DFT results

| formula | symmetry | system | method | remark | surface energy per unit area [J m⁻²] |
|---|---|---|---|---|---|
| Zn(N<sub>3</sub>)<sub>2</sub> (zinc azide) | P2<sub>1</sub>/c | (010) surface, terminated by N over N | r2SCAN+rVV10 | - | 0.19 |
| MnSiB (011) surface | P2<sub>1</sub>/m | - | DFT (r2SCAN) | - | 2.11 |
| P<sub>2</sub>Cl<sub>4</sub> (diphosphorus tetrachloride) | P2<sub>1</sub>/c | (012) surface | r2SCAN+rVV10 | - | 0.12 |
| Ca<sub>3</sub>Ag<sub>2</sub>F<sub>8</sub> (100) surface | P2/m | 20.0 Å thin film | DFT-LDA | doubtful: it includes the strain energy of another functional's geometry | 0.34 |
| Mg<sub>4</sub>TeSe<sub>3</sub> (120) surface | Pmn2<sub>1</sub> | - | r2SCAN+rVV10 | - | 0.54 |
| HfPt<sub>3</sub>Pd<sub>4</sub> (010) surface | Immm | 8.0 Å thin film | DFT (r2SCAN) | - | 2.03 |
| PbTiO3 | P2/c | (100) surface, ending in half a plane of Pb over O | DFT (r2SCAN) | - | 0.59 |
| PdTiO<sub>4</sub> (213) surface | I-4m2 | - | DFT (r2SCAN) | - | 1.09 |
| MnS | P63/mmc | (11-20) surface | DFT (r2SCAN) | - | 0.63 |
| Mo2TcB2 | P4/mbm | (201) surface | DFT (r2SCAN) | - | 2.78 |
| ScTiNi (001) surface | Pnma | 14.7 Å thin film | vdW-DF-cx | doubtful: it includes the strain energy of another functional's geometry | 2.06 |
| Pt<sub>2</sub>Ni<sub>3</sub>Al<sub>5</sub> (101) surface | P4/mmm | 8.7 Å thin film | PET-OMAD-S (machine-learned potential) | - | 2.06 |